1. NaSr2RbCl6 (space group #146): vdW-DF2 conventional cell volume (hexagonal axes, 30 atoms) 996.4 Å³, volume per atom 33.21 Å³
2. Cu2HgSiTe2S2 (space group #5): r2SCAN cell volume (Z = 2) 373.3 Å³, volume per atom 23.33 Å³
3. HgPd2Se3 (space group #166): r²SCAN+rVV10 conventional cell volume (hexagonal axes, 36 atoms) 859.0 Å³, volume per atom 23.86 Å³
4. TaV2 (space group #65): SevenNet-l3i5 (machine-learned potential) unit cell volume 180.9 Å³, number of formula units Z 4
5. HgCr2Se4 (mercury chromium selenide) (space group #74): r2SCAN unit cell volume 1271 Å³, number of atoms in the cell 56
6. Y4HfZr3Sb4 (space group #12): r2SCAN volume of the unit cell 607.3 Å³, number of formula units Z 2, volume per atom 25.30 Å³
7. CoNi3Si8 (space group #166): PET-OMat-S (machine-learned potential) volume of the unit cell (hexagonal axes, 36 atoms) 472.2 Å³, volume per atom 13.12 Å³
8. Ba3SiF2 (space group #71): r2SCAN unit-cell volume 339.9 Å³, number of formula units Z 2